| Crystal | Method | Result |
|---|---|---|
| SrTiO3 (100) covered by Cu3NbS4 (100) | r²SCAN+rVV10 | shortest nearest-neighbor distance across the interface 1.82 Å |
| Pmmn RuB2(100) on P63/mmc BN(0001) | r²SCAN+rVV10 | shortest nearest-neighbor distance across the interface 3.20 Å; interface dipole (ID) 0.87 eV |